Computed values

| Formula | Space group | Theory | Energy separation between the two highest valence bands [eV] |
|---|---|---|---|
| trigonal Na2ThAs2 | P-3m1, No. 164 | r²SCAN+rVV10 | 0.00 |
| AgAsSe2 | R-3 | r²SCAN+rVV10 | 0.00 |